Calculated properties

| formula | symmetry | theory | result |
|---|---|---|---|
| CaZn2SSe2 | I-4m2 | DFT-PBEsol | unit cell volume (12 atoms) 294.5 Å³ |
| Co5Cu2Ag7 | P4/mmm, #123 | DFT-PBEsol | unit cell volume (14 atoms) 192.8 Å³ |
| vanadium | Fddd, #70 | SevenNet-l3i5 (machine-learned potential) | unit cell volume 107.4 Å³; number of atoms in the cell 8 |
| Ni2Sn3 | P-3m1, #164 | r²SCAN+rVV10 | unit cell volume (5 atoms) 92.99 Å³ |
| W2VSe6 | Cm | rev-vdW-DF2 | unit cell volume 363.9 Å³; number of atoms in the cell 18 |
| Ta3V3C | Fd-3m, #227 | DFT-r2SCAN | unit cell volume (112 atoms) 1595 Å³ |
| Sr2In | I4/mmm | rSCAN | unit cell volume (Z = 2) 247.5 Å³ |
| Cu3SO4F | P-43m, #215 | DFT-PBEsol | unit cell volume 97.94 Å³; number of formula units Z 1 |